FeCo8Ir2 (C2/m)
functional: DFT-r2SCAN
bulk resistivity times mean free path along the axis where the product is largest: 12.0 ×10⁻¹⁶ Ω m²
degree of transport spin polarisation: 21 %

Pd2ZnSi2 (C2/m)
functional: DFT-r2SCAN
N(EF): 0.29 per eV per atom

GaOCl (Pca21)
functional: optB86b-vdW
volume per atom: 20 Å³ per atom

CsVN2 (Fd-3m), neutral N monovacancy (v(N)), N-rich
functional: DFT-r2SCAN
E_f: 3.0 eV

SnPb5Si2 (Amm2)
functional: DFT-r2SCAN
lowest zone-centre optic mode frequency (negative when imaginary): 14.25 cm^-1

ScWOF5 (I4/m)
functional: r2SCAN+U
magnetic moment per atom: 0.0 Bohr magnetons per atom

W3N (P6322)
functional: DFT-r2SCAN
lattice parameter a: 5.088 Å
lattice parameter c: 4.740 Å
ρ_calc: 17.67 g/cm³
average distance from each atom to its closest neighbor: 2.098 Å
shortest N–X distance (X in the first shell): 2.098 Å
longest N bond length in the first coordination shell: 2.098 Å

BaPr2PdO5 (P4/mbm)
functional: DFT-r2SCAN
Ba-projected mean phonon frequency: 84 cm^-1
Pr-projected mean phonon frequency: 148 cm^-1
Pd-projected mean phonon frequency: 208 cm^-1
O-projected mean phonon frequency: 364 cm^-1

La2Y2O4TeSe (Amm2), -1% biaxial strain in the (001) plane
functional: DFT-r2SCAN
calculated lowest direct band-gap energy E_dir: 2.683 eV

HgZn2S3 (Fdd2), (010) surface, 17.6 Å film
functional: MACE-MPA-0+D3(BJ) (machine-learned potential)
surface energy: 0.5 J m-2

layered alpha-LiAlO2, at 600 K
functional: DFT-r2SCAN
3rd-order/2nd-order force ratio in percent for thermal displacements with classical statistics: 18
percentage contribution of four-phonon processes to the scattering of heat-carrying phonons: 24
coherence contribution to lattice thermal conductivity in percent: 7

Ni2InGa5 (Immm)
functional: DFT-r2SCAN
enthalpy of formation: -0.2 eV/atom